DFT results

barium silver bismuth antimonide Ba2Ag4Bi3Sb (space group P-4m2) by r²SCAN+rVV10 => convex hull distance ΔE_hull 42 meV per atom, atomisation energy per atom 3.24 eV atom⁻¹, DOS at E_F 0.34 per eV per atom, γ_band 8.0 mJ/(mol K²), theoretical density 8.53 g cm⁻³, formation energy with SOC -0.473 eV atom⁻¹
intermetallic La3Co3Al (space group Cmcm) by DFT (r2SCAN) => convex hull distance ΔE_hull 89 meV per atom, atomisation energy per atom 4.33 eV atom⁻¹, DOS at E_F 0.64 per eV per atom, γ_band 10.57 mJ/(mol K²), theoretical density 6.67 g cm⁻³